Simulation summary

According to r²SCAN, SrCaCuO2Cl2 in I4mm has a volume of the unit cell (14 atoms) of 237.2 Å³.
At the r²SCAN level, manganese cobalt boride (MnCoB2) in P2_1/m shows a unit cell volume of 64.16 Å³ and a number of formula units Z of 2.
At the PET-OMAD-S (machine-learned potential) level, In2B4As3Sb3 in P3m1 shows a unit-cell volume of 242.1 Å³, a number of atoms in the cell of 12 and a volume per atom of 20.18 Å³.
According to r²SCAN, intermetallic MgCu3Au4 in I4/mmm has a cell volume V of 242.6 Å³, a number of atoms in the cell of 16 and a volume per atom of 15.16 Å³.